Calculations on MnCoPt3Ni3 [P-4m2] with revPBE yield a cell volume V (Z = 1) of 107.5 Å³ and a volume per atom of 13.43 Å³.

With r2SCAN, we obtain for ScCuGe [P-62m] a volume of the unit cell (Z = 3) of 144.9 Å³ and a volume per atom of 16.10 Å³.

With PBEsol, we obtain for Pb4SeTe3 [P4/mmm] a volume of the conventional unit cell of 258.0 Å³ and a number of formula units Z of 1.

With r2SCAN, we obtain for Fe3NiP4 [Pmc2_1] a unit cell volume of 182.6 Å³, a number of formula units Z of 2 and a volume per atom of 11.41 Å³.

With r2SCAN, we obtain for Ni3In2Ga [P6/mmm] a volume of the conventional unit cell of 96.48 Å³, a number of atoms in the cell of 6 and a volume per atom of 16.08 Å³.

With BEEF-vdW, we obtain for La2ZrTaGe2 [Immm] a unit cell volume (12 atoms) of 295.4 Å³ and a volume per atom of 24.62 Å³.

Calculations on RbCaH3 [Pm-3m] with r2SCAN yield a cell volume V (Z = 1) of 92.00 Å³.

With PBEsol, we obtain for Ca2CrN3 [P-1] a unit-cell volume (12 atoms) of 159.5 Å³.